hexagonal Bi₂Ge₂Te₅, start: HSE06 by G0W0 from HSE06 with spin-orbit coupling => signed inversion gap at the G0W0 level (negative when bands are inverted) -1.01 eV